Computed values

Q: What does r2SCAN meta-GGA give for YMg2In intermetallic (space group P4/mmm, #123)?
A: The electrons per atom (filled shells, Y 4d) is 2.6, the band centre from the Fermi level (filled shells, Y 4d) is -1.33 eV, the electrons per atom (filled shells, In 5s) is 1.4, the band centre from the Fermi level (filled shells, In 5s) is -5.45 eV, the electrons per atom (filled shells, In 5p) is 3.0 and the band centre from the Fermi level (filled shells, In 5p) is -1.84 eV.

Q: What does r2SCAN meta-GGA give for Y2PdMn3Sn4 intermetallic (space group P-4m2, #115) (in the Y2PdMn3Ga4 lattice)?
A: The density of states within about 0.2 eV of the Fermi level is 0.449 states/eV per atom, the spin polarisation near the Fermi level is -33.52 %, the elastic constant C11 is 131.0 GPa, the elastic constant C12 is 175.3 GPa, the elastic constant C13 is 180.3 GPa and the elastic constant C33 is 123.4 GPa.

Task: estimate the r²SCAN+rVV10 result for rubidium lithium cadmium bromide (Rb2LiCdBr5) (space group Cmc21, #36).
Answer: electrons per atom (filled shells, Rb 4p) 6.0, band centre from the valence band top (filled shells, Rb 4p) -8.91 eV, electrons per atom (filled shells, Cd 4d) 10, band centre from the valence band top (filled shells, Cd 4d) -7.07 eV, electrons per atom (filled shells, Br 4p) 5.7 and band centre from the valence band top (filled shells, Br 4p) -1.05 eV

Task: estimate the r2SCAN meta-GGA result for PdAuF4 (space group C2/c).
Answer: shear modulus 14.0 GPa, Young's modulus 36.9 GPa, Poisson ratio 0.32, density 6.55 g/cm³, hydrostatic bulk modulus 32.3 GPa and universal anisotropy index 3.7

Task: estimate the HSE06 with spin–orbit coupling result for holes in NaSn(C2O4)F·H2O (space group P-1).
Answer: Seebeck coefficient at 300 K (doping 1e+18 per cm³) 616 μV/K, Seebeck coefficient at 300 K (doping 1e+19 per cm³) 418 μV/K, Seebeck coefficient at 300 K (doping 1e+20 per cm³) 226 μV/K and Seebeck coefficient at 300 K (doping 1e+21 per cm³) 63 μV/K

Task: estimate the r2SCAN meta-GGA result for ZrCo2 (space group P63/mmc).
Answer: nearest neighbours (Co–Co) 2.43 Å and nearest neighbours (Zr–Co) 2.87 Å

Q: What does r2SCAN meta-GGA give for ScPt2Cd intermetallic (space group P4/mmm, #123)?
A: The volume is 17.4 Å³/atom.

Q: What does DFT (PBEsol) give for Mg3ZnS4 (space group P-43m)?
A: The mean electron mass is 0.23 m_e.

Q: What does r²SCAN+rVV10 shifted to the HSE06 gap give for Ba(NH3)2(BH4)2 (space group Pnc2, #30)?
A: The refractive index at long wavelengths is 1.57, the electronic permittivity is 2.48, the refractive index at 589 nm is 1.59, the birefringence at long wavelengths is 0.003, the birefringence at 589 nm is 0.003 and the Abbe number is 53.

Q: What does r2SCAN meta-GGA give for potassium yttrium pyrophosphate (space group P21/c, #14) (remark: without LO-TO splitting)?
A: The top optical phonon is 1219 cm-1.

Task: estimate the r2SCAN meta-GGA result for zirconium platinum gallium arsenide (Zr2Pt2GaAs) (space group I-42d, #122).
Answer: lowest optical phonon at the zone centre (negative if imaginary) 90.37 cm⁻¹, mean lattice thermal conductivity at 300 K 10.21 W/(m K), lattice thermal conductivity across the c axis at 300 K 10.30 W/(m K), lattice thermal conductivity along the c axis at 300 K 10.02 W/(m K) and mean lattice thermal conductivity at 300 K with a single isotope of each element 10.37 W/(m K)

Q: What does r2SCAN meta-GGA give for β-LiUO2(AsO4) (space group P-1, #2)?
A: The bulk over shear modulus is 2.15, the longitudinal sound speed is 3.88 km/s, the transverse sound speed is 2.08 km/s, the mean sound speed is 2.32 km/s, the Debye temperature is 284 K and the minimum lattice thermal conductivity is 0.75 W/(m K).